DFT results

r2SCAN+rVV10 gives C10H8AgN3O2 (space group P2/c) an electron mass (at 3° from c) of 2.3 m_e, an electron mass (along b) of 3.9 m_e and an electron mass (at 3° from the normal to the bc plane) of 8.2 m_e.
r2SCAN+U predicts that KPuF6 (space group P-31c) has an other spins edge below the valence band top of 1.04 eV and an other spins edge above the conduction band bottom of 0.35 eV.
r2SCAN with HSE06 band edges gives a substitutional vanadium impurity at the Ge site in Ag2GeS3 (space group Cmc21) (growth conditions most conducive to defect formation) a formation energy with Fermi level in mid gap of 0.34 eV.
mBEEF predicts that ordered LaIn0.25Ga0.75O3 (space group P-1) (remark: doubtful: it includes the strain energy of another functional's geometry) has a formation energy of -2.91 eV/atom.